Simulation summary

r2SCAN predicts that the (100) surface of Ba2YAlO5 (space group P21/c) (ending in O over Ba) has an occupied surface-state energy referenced to the valence band top of 0.53 eV, an offset of the empty surface band minimum below the bulk CBM of 0.19 eV and a scalar surface stress ½ Tr f (positive if tensile) of 0.0 N/m. r2SCAN+rVV10 gives the (0 0 1) surface plane of barium titanium selenide (Ba$_{2}$TiSe$_{4}$) (space group P2$_{1}$/m) (Ba termination above Se) an occupied surface-state energy referenced to the valence band top of 0.13 eV and a scalar surface stress ½ Tr f (positive if tensile) of 0.3 N/m. r2SCAN gives the (1 1 4) surface plane of potassium lithium lead oxide (KLi$_{3}$PbO$_{4}$) (space group P-1) (KLi$_{3}$PbO$_{4}$ termination above KLi$_{3}$PbO$_{4}$) an occupied surface-state energy referenced to the valence band top of 1.65 eV, an offset of the empty surface band minimum below the bulk CBM of 0.27 eV and a scalar surface stress ½ Tr f (positive if tensile) of 0.6 N/m. r2SCAN predicts that the (1 0 -1) surface plane of barium strontium oxide (BaSr$_{5}$O$_{6}$) (space group C2/m) (BaSr$_{5}$O$_{6}$ termination above BaSr$_{5}$O$_{6}$) has an occupied surface-state energy referenced to the valence band top of 0.16 eV, an offset of the empty surface band minimum below the bulk CBM of 0.37 eV and a scalar surface stress ½ Tr f (positive if tensile) of 1.7 N/m.